{"compound": "orthorhombic Cu2SbTe2 (001) surface", "space_group": "Pnma, #62", "system": "slab: large", "method": "DFT (r2SCAN)", "meta-GGA (r2SCAN) adsorption energy for *F [eV]": 0.29}